Computed values

| Crystal | Symmetry | Case | Theory | Remark | Result |
|---|---|---|---|---|---|
| TaNbW₂Co₁₂ | Pmm2, No. 25 | - | DFT-r2SCAN | - | DOS within ~0.4 eV of E_F 0.595 states/eV per atom; spin polarization around the Fermi energy -24.85 %; maximum spin magnetic moment on a single atom 0.716 μ_B |
| MgCu₂In | Fm3̄m, No. 225 | - | DFT-r2SCAN | - | ε′(633 nm) 4.4; imaginary part of the relative permittivity at 633 nm 36 |
| BaAg4In | F-43m | - | DFT-r2SCAN | - | ε_2 at 0.5 eV excluding the intraband (Drude) term 55; ε_2 at 0.75 eV excluding the intraband (Drude) term 55; ε_2 at 1 eV excluding the intraband (Drude) term 21; ε_2 at 1.25 eV excluding the intraband (Drude) term 22; ε_2 at 1.5 eV excluding the intraband (Drude) term 26; ε_2 at 2 eV excluding the intraband (Drude) term 25 |
| BaAgIn₂Ge | I4mm, No. 107 | - | DFT-r2SCAN | - | ε_2 at 0.5 eV excluding the intraband (Drude) term 49; ε_2 at 0.75 eV excluding the intraband (Drude) term 22; ε_2 at 1 eV excluding the intraband (Drude) term 13; ε_2 at 1.25 eV excluding the intraband (Drude) term 16; ε_2 at 1.5 eV excluding the intraband (Drude) term 21; ε_2 at 2 eV excluding the intraband (Drude) term 34 |
| Mg₅Te₄S | P3m1, No. 156 | - | r2SCAN+rVV10 | - | average frequency weighted by the Mg partial VDOS 231 cm^-1; average frequency weighted by the Te partial VDOS 94 cm^-1; average frequency weighted by the S partial VDOS 199 cm^-1 |
| Ba(OH)₂·3H₂O | Pnma, No. 62 | - | r2SCAN+rVV10 | - | bulk/shear modulus ratio 2.22; longitudinal wave speed c_L 4.48 km/s; transverse elastic wave velocity v_t 2.37 km/s; mean sound speed 2.65 km/s; T_D 382 K; minimal lattice thermal conductivity (k_min) 1.2 W/mK |
| monoclinic zirconia | P2₁/c, No. 14 | substitutional Ba impurity at the Zr site (BaZr) | DFT-HSE06 | the host may rearrange around Ba_Zr(+2); a lower state of Ba_Zr(+2) may be missing | net spin moment at charge +2 2 μ_B |
| Fm-3m LaS(100) on I4/mmm Hf3Te2(001) | - | - | r2SCAN+rVV10 | - | interface separation energy 0.826 J m⁻²; closest atomic contact across the interface 3.21 angstrom; contact potential difference (CPD) -2.01 eV |